AsCl6Na2Tl (space group #146) was studied in HSE06, where its calculated least direct gap equals 3.80 eV, its calculated band gap with spin-orbit coupling equals 3.51 eV and its calculated least direct gap with spin-orbit coupling equals 3.54 eV.

Au2C2N2OS (space group #6) was studied in HSE06+D3, where its calculated band gap equals 2.96 eV.

Within r2SCAN + SOC, O5Sr2Zn3 (space group #71) (remark: The undoped crystal's own electrons and holes change the coefficient by 10 μV/K or more up to 10¹⁸ per cm³ at 900 K, and the second set's often at heavier doping and lower temperature too. Those values hang on the gap, and on giving electrons and holes the same relaxation time. r2SCAN usually makes a gap too narrow. HSE06 gives these bands a gap of 2.01 eV) is found to have a undoped Seebeck coefficient with scattering by density of states (600 K) of -813 μV/K and a undoped Seebeck coefficient with scattering by density of states (900 K) of -546 μV/K.

a-S50Ga20Si16Ge14 was studied in r2SCAN+rVV10 (remark: a learned potential made the glass; this method failed its lab check; its conductivities tend to be low), where its Allen-Feldman thermal conductivity (100 K) equals 0.215 W/(m K), its Allen-Feldman thermal conductivity (150 K) equals 0.244 W/(m K), its Allen-Feldman thermal conductivity (200 K) equals 0.258 W/(m K), its Allen-Feldman thermal conductivity (250 K) equals 0.266 W/(m K), its Allen-Feldman thermal conductivity (400 K) equals 0.276 W/(m K) and its Allen-Feldman thermal conductivity (500 K) equals 0.279 W/(m K).

Mn2O6Pt (space group #60) was studied in r2SCAN+U, where its largest atomic moment equals 2.57 μB, its magnetisation equals 0.00 T and its lead of parallel spins over the best other order equals -9 meV per magnetic atom.

A Te-on-Si substitution in a-O66.67Si33.33 (mean value for the sites sampled) was studied in HSE06 (remark: this method missed its lab check; a learned potential made the glass; HSE06 spreads holes too much in silica; only 3 of 6 sites gave a value; often inside a band), where its vertical level above valence band (charge +1 to +2) equals -1.24 eV and its vertical level below conduction band (charge +1 to +2) equals 8.75 eV.

A Zn-on-Ga substitution in hexagonal Ga2S3 (space group #169) (6a site at (0.01, 0.33, 0)) was studied in HSE06 (remark: further charges may be stable), where its transition level above valence band (0/-1) equals 0.53 eV and its transition level below conduction band (0/-1) equals 2.39 eV.

Ag2C2O6Zn (space group #148) was studied in r2SCAN, where its field gradient Vzz (C) equals 2.87 ×10²¹ V/m², its field gradient's asymmetry (C) equals 0.00, its field gradient Vzz (O) equals -12.3 ×10²¹ V/m², its field gradient's asymmetry (O) equals 1, its quadrupole coupling size (O) equals 7.64 MHz and its highest NQR line (O) equals 2.02 MHz.

TbPS (space group Pnma) (at 300 K) was studied in r2SCAN, where its frequency below which heat is carried in 100 nm grains (50%) equals 79 cm-1 and its frequency below which heat is carried in 100 nm grains (90%) equals 177 cm-1.

FrMnSe3Y (space group #63) was studied in r2SCAN+rVV10, where its electron mass (along c) equals 1.4 m_e, its electron mass (along a) equals 1.9 m_e and its electron mass (along b) equals 26 m_e.

Within HSE06, C11H12O5N2 (space group #1) is found to have a calculated band gap of 3.69 eV.

NiScS2 (space group P3m1) was studied in r2SCAN, where its interband ε2 (0.5 eV) equals 21, its interband ε2 (0.75 eV) equals 7.3, its interband ε2 (1 eV) equals 3.0, its interband ε2 (1.25 eV) equals 0.64, its interband ε2 (1.5 eV) equals 2.2 and its interband ε2 (2 eV) equals 11.